DFT results

According to DFT (r2SCAN), SrCu3Ga2 (P6/mmm) has a nearest neighbours (Cu–Ga) of 2.53 Å and a nearest neighbours (Sr–Ga) of 3.14 Å. According to r2SCAN + spin-orbit coupling, holes in SrInAs (Pnma) (remark: The undoped crystal's own electrons and holes change the coefficient by 10 μV/K or more up to 10²⁰ per cm³ at 300 K, up to 10²⁰ at 600 K and up to 10²⁰ at 900 K, and the second set's often at heavier doping and lower temperature too. Those values, of which some even have their sign reversed, hang on the overlap, and on giving electrons and holes the same relaxation time. r2SCAN can close a real gap. HSE06 gives these bands no gap) has a Seebeck coefficient at 900 K (doping 1e+18 per cm³) of -2 μV/K, a Seebeck coefficient at 900 K (doping 1e+19 per cm³) of -2 μV/K, a Seebeck coefficient at 900 K (doping 1e+20 per cm³) of 7 μV/K and a Seebeck coefficient at 900 K (doping 1e+21 per cm³) of 35 μV/K. According to DFT (r2SCAN), NiRh2Pt (P4/mmm) has a sizes of spin moments (with spin-orbit coupling, Ni) of 1.02 μB, a sizes of spin moments (with spin-orbit coupling, Rh) of 0.55 μB, a sizes of spin moments (with spin-orbit coupling, Pt) of 0.25 μB and a net spin moment (with spin-orbit coupling) of 2.26 μB per formula unit. According to DFT (r2SCAN), a neutral O vacancy in SrO2 (I4/mmm) (O-rich) has a unrelaxed formation energy of 1.14 eV and a change of net moment of 0.0 μB. According to r2SCAN+rVV10, Pnma YF₃(010) with a P6₃/mmc Mg(10-11) overlayer (remark: this method failed a lab check: work of separation) has a work of separation of 0.328 J/m². At the DFT (r2SCAN) level, the 119Sn Mössbauer resonance in Ba₃In₆Sn₅ (Pmmn, orthorhombic) shows a mean isomer shift against CaSnO3 or SnO2 of 2.26 mm/s. According to hybrid DFT (HSE06), dimanganese nitride (P6₃/mmc, hexagonal) (at 2 GPa) has a density of states within about 0.2 eV of the Fermi level of 0.476 states/eV per atom. According to DFT (r2SCAN), Ca2Cu2In (Immm) has a states at the Fermi level of 0.37 per eV per atom. According to r2SCAN + spin-orbit coupling, ReTe2 (P-1) (remark: The undoped crystal's own electrons and holes change the coefficient by 10 μV/K or more up to 10¹⁹ per cm³ at 600 K and up to 10²⁰ at 900 K, and the second set's often at heavier doping and lower temperature too. Those values hang on the gap, and on giving electrons and holes the same relaxation time. r2SCAN usually makes a gap too narrow. HSE06 gives these bands a gap of 0.81 eV) has a undoped carriers of each sign (300 K) of 4.2e+15 per cm³, a undoped carriers of each sign (600 K) of 1.7e+18 per cm³ and a undoped carriers of each sign (900 K) of 1.7e+19 per cm³. According to hybrid DFT (HSE06), Br₄Cl₂NaTeTl (C2, monoclinic) (on the lattice of KNaTeBr4Cl2) has a lowest optical phonon at the zone centre (negative if imaginary) of 16.42 cm⁻¹. According to DFT (r2SCAN), CuInS₂SeZr (Cmcm, orthorhombic) (remark: elastically unstable) has an elastic constant (C11) of 110 GPa, an elastic constant (C12) of 19.0 GPa, an elastic constant (C13) of 14.3 GPa, an elastic constant (C22) of 44.5 GPa, an elastic constant (C23) of 15.7 GPa and an elastic constant (C33) of 123 GPa. According to DFT (r2SCAN), an Al₂Co₃Si(100) slab (P4/mmm, tetragonal) (terminated by half a layer of Al₂Si over 3 Co) has a surface energy of 2.9 J/m2. According to HSE12s, RbSbSn (R3m, rhombohedral) has a calculated band gap of 0.7 eV. At the DFT (r2SCAN) level, As₄Cs₆O₂₈U₅ (P-1, triclinic) shows a nearest neighbours (As–O) of 1.64 Å, a nearest neighbours (U–O) of 1.80 Å and a nearest neighbours (Cs–O) of 2.98 Å. At the DFT (r2SCAN) level, A15 IrMo₃ (at 7.5 GPa) shows a lowest optical phonon at the zone centre (negative if imaginary) of 90.55 cm⁻¹. At the DFT-PBEsol level, SSe₂Zn₃ (I-4m2, tetragonal) (+2.4% biaxial strain in the (001) plane) shows an energy relative to the unstrained cell of 5.307 meV/atom and a mean in-plane stress, positive in tension of 1.854 GPa.